crystal & space group & theory & unit-cell volume (Z = 1) [Å³] \\
\hline
triclinic Sb$_4$O$_2$S$_2$TeSe & No. 1 & r2SCAN+D3(BJ) & 237.5 \\